DFT results

[r²SCAN] GdYPt₂Ga₄ (No. 38): D(E_F) = 0.35 per eV per atom
[r²SCAN] CaPd₂Ga₂ (No. 129): D(E_F) = 0.52 per eV per atom
[r²SCAN] Ba₃Cu₁₇AgP₆ (No. 12): D(E_F) = 0.24 per eV per atom
[r²SCAN] V2W (Fd-3m): D(E_F) = 0.48 per eV per atom
[r²SCAN] Ta₂P (No. 58): D(E_F) = 0.39 per eV per atom
[r²SCAN] Ag2Ga3Al4 (C2/m): D(E_F) = 0.33 per eV per atom
[r²SCAN] FeNi₂Rh₃ (No. 65): D(E_F) = 0.83 per eV per atom
[r²SCAN] MgPd₈Cu₂ (No. 12): D(E_F) = 0.96 per eV per atom
[r2SCAN+rVV10] Sr₂InBi₄ (No. 139): D(E_F) = 0.37 per eV per atom
[r²SCAN] CaZn₂Al₂ (No. 129): D(E_F) = 0.35 per eV per atom
[r²SCAN] La₂AgZn₆ (No. 225): D(E_F) = 0.82 per eV per atom
[r²SCAN] FePt₅P (No. 123): D(E_F) = 0.27 per eV per atom
[r²SCAN] Ti3Au2Ga (P4/mmm): D(E_F) = 0.56 per eV per atom
[r²SCAN] La2Pt4Ga3Ge (P-4m2): D(E_F) = 0.50 per eV per atom
[r²SCAN] Sr₃Au₄Ga₂ (No. 12): D(E_F) = 0.53 per eV per atom
[r²SCAN] Sc₂ZrGa₆ (No. 191): D(E_F) = 0.31 per eV per atom
[r²SCAN] Pt₃Bi₂S₂ (No. 12): D(E_F) = 0.23 per eV per atom
[r²SCAN] Zr₂Pt₂Ag (No. 127): D(E_F) = 0.70 per eV per atom
[r²SCAN] Hf₂ZrAlN (No. 63): D(E_F) = 0.47 per eV per atom
[r²SCAN] Sc₆P₂TeSe₃ (No. 12): D(E_F) = 0.35 per eV per atom
[r²SCAN] SrMg₅Ga₂ (No. 71): D(E_F) = 0.38 per eV per atom
[r²SCAN] TiCuGeSi (P4/nmm): D(E_F) = 0.48 per eV per atom
[r²SCAN] Y₂AgGe₃ (No. 69): D(E_F) = 0.25 per eV per atom
[r²SCAN] La3FeSi3 (C2/m): D(E_F) = 0.49 per eV per atom